{"formula": "Au5Sb", "sg": "#65", "xc": "DFT (r2SCAN)", "ħω_p (intraband, unscreened) [eV]": 6.13, "lowest of the three principal unscreened plasma energies [eV]": 5.56, "quasi-static Q_LSPR (−ε_1/ε_2) at 633 nm": 0.77, "opaque-surface solar absorptance α_sol [%]": 28, "visible light transmission (VLT) through a 10 nm film [%]": 23, "width of the hyperbolic region [eV]": 0.00}
{"formula": "ZrTaP", "sg": "#62", "xc": "DFT (r2SCAN)", "ħω_p (intraband, unscreened) [eV]": 3.30, "lowest of the three principal unscreened plasma energies [eV]": 3.04, "ħω of the lowest plasmon [eV]": 20.19, "opaque-surface solar absorptance α_sol [%]": 44, "visible light transmission (VLT) through a 10 nm film [%]": 20, "width of the hyperbolic region [eV]": 0.00}
{"formula": "NiAsTe", "sg": "Pmn21", "xc": "DFT (r2SCAN)", "ħω_p (intraband, unscreened) [eV]": 4.61, "lowest of the three principal unscreened plasma energies [eV]": 4.16, "ħω of the lowest plasmon [eV]": 6.23, "opaque-surface solar absorptance α_sol [%]": 42, "visible light transmission (VLT) through a 10 nm film [%]": 18, "width of the hyperbolic region [eV]": 0.00}
{"formula": "Ba2NiAu6Ge", "sg": "#166", "xc": "DFT (r2SCAN)", "ħω_p (intraband, unscreened) [eV]": 3.96, "lowest of the three principal unscreened plasma energies [eV]": 3.58, "ħω of the lowest plasmon [eV]": 9.72, "quasi-static Q_LSPR (−ε_1/ε_2) at 633 nm": 0.09, "opaque-surface solar absorptance α_sol [%]": 47, "visible light transmission (VLT) through a 10 nm film [%]": 36}
{"formula": "Sr2MnRhO6", "sg": "#87", "xc": "r2SCAN+U", "ħω_p (intraband, unscreened) [eV]": 2.65, "lowest of the three principal unscreened plasma energies [eV]": 2.20, "ħω of the lowest plasmon [eV]": 1.34, "width of the transparency window above the plasmon [eV]": 0.00, "opaque-surface solar absorptance α_sol [%]": 68, "visible light transmission (VLT) through a 10 nm film [%]": 56}
{"formula": "ScPt2Ga", "sg": "#194", "xc": "DFT (r2SCAN)", "ħω_p (intraband, unscreened) [eV]": 4.79, "lowest of the three principal unscreened plasma energies [eV]": 3.80, "ħω of the lowest plasmon [eV]": 13.22, "opaque-surface solar absorptance α_sol [%]": 43, "visible light transmission (VLT) through a 10 nm film [%]": 31, "width of the hyperbolic region [eV]": 0.00}
{"formula": "Mg4Pt2GaAl", "sg": "#187", "xc": "DFT (r2SCAN)", "ħω_p (intraband, unscreened) [eV]": 5.50, "lowest of the three principal unscreened plasma energies [eV]": 2.88, "ħω of the lowest plasmon [eV]": 14.82, "opaque-surface solar absorptance α_sol [%]": 42, "visible light transmission (VLT) through a 10 nm film [%]": 26, "width of the hyperbolic region [eV]": 0.12}
{"formula": "La2Pt3AuGa4", "sg": "#115", "xc": "DFT (r2SCAN)", "ħω_p (intraband, unscreened) [eV]": 4.50, "lowest of the three principal unscreened plasma energies [eV]": 2.90, "ħω of the lowest plasmon [eV]": 13.13, "quasi-static Q_LSPR (−ε_1/ε_2) at 633 nm": 0.59, "opaque-surface solar absorptance α_sol [%]": 37, "visible light transmission (VLT) through a 10 nm film [%]": 34}
{"formula": "Sr3Zn2In4", "sg": "C2/m", "xc": "DFT (r2SCAN)", "ħω_p (intraband, unscreened) [eV]": 3.31, "lowest of the three principal unscreened plasma energies [eV]": 2.80, "ħω of the lowest plasmon [eV]": 10.75, "quasi-static Q_LSPR (−ε_1/ε_2) at 633 nm": 0.22, "opaque-surface solar absorptance α_sol [%]": 43, "visible light transmission (VLT) through a 10 nm film [%]": 27}
{"formula": "Pt8Cu2Sb", "sg": "#12", "xc": "DFT (r2SCAN)", "ħω_p (intraband, unscreened) [eV]": 3.21, "lowest of the three principal unscreened plasma energies [eV]": 3.05, "ħω of the lowest plasmon [eV]": 23.57, "quasi-static Q_LSPR (−ε_1/ε_2) at 633 nm": 0.41, "opaque-surface solar absorptance α_sol [%]": 33, "visible light transmission (VLT) through a 10 nm film [%]": 19}
{"formula": "PrCo2B2", "sg": "#139", "xc": "DFT (r2SCAN)", "ħω_p (intraband, unscreened) [eV]": 4.08, "lowest of the three principal unscreened plasma energies [eV]": 3.82, "ħω of the lowest plasmon [eV]": 14.11, "opaque-surface solar absorptance α_sol [%]": 47, "visible light transmission (VLT) through a 10 nm film [%]": 29, "width of the hyperbolic region [eV]": 0.00}
{"formula": "Ca2Pd3InGe4", "sg": "#115", "xc": "DFT (r2SCAN)", "ħω_p (intraband, unscreened) [eV]": 4.99, "lowest of the three principal unscreened plasma energies [eV]": 4.00, "ħω of the lowest plasmon [eV]": 13.51, "quasi-static Q_LSPR (−ε_1/ε_2) at 633 nm": 0.62, "opaque-surface solar absorptance α_sol [%]": 38, "visible light transmission (VLT) through a 10 nm film [%]": 44}
{"formula": "Ti4Ge3Si", "sg": "#11", "xc": "DFT (r2SCAN)", "ħω_p (intraband, unscreened) [eV]": 2.16, "lowest of the three principal unscreened plasma energies [eV]": 2.08, "ħω of the lowest plasmon [eV]": 18.55, "opaque-surface solar absorptance α_sol [%]": 46, "visible light transmission (VLT) through a 10 nm film [%]": 28, "width of the hyperbolic region [eV]": 0.00}
{"formula": "K8SrTe6", "sg": "#121", "xc": "r2SCAN+rVV10", "ħω_p (intraband, unscreened) [eV]": 2.23, "lowest of the three principal unscreened plasma energies [eV]": 0.34, "ħω of the lowest plasmon [eV]": 1.86, "width of the transparency window above the plasmon [eV]": 1.73, "opaque-surface solar absorptance α_sol [%]": 74, "visible light transmission (VLT) through a 10 nm film [%]": 97}
{"formula": "MgPd2In6", "sg": "#12", "xc": "DFT (r2SCAN)", "ħω_p (intraband, unscreened) [eV]": 5.85, "lowest of the three principal unscreened plasma energies [eV]": 5.17, "ħω of the lowest plasmon [eV]": 11.82, "quasi-static Q_LSPR (−ε_1/ε_2) at 633 nm": 0.82, "opaque-surface solar absorptance α_sol [%]": 25, "visible light transmission (VLT) through a 10 nm film [%]": 18}
{"formula": "HfPt6Zn", "sg": "P4/mmm", "xc": "DFT (r2SCAN)", "ħω_p (intraband, unscreened) [eV]": 4.53, "lowest of the three principal unscreened plasma energies [eV]": 4.26, "ħω of the lowest plasmon [eV]": 21.77, "opaque-surface solar absorptance α_sol [%]": 41, "visible light transmission (VLT) through a 10 nm film [%]": 14, "width of the hyperbolic region [eV]": 0.00}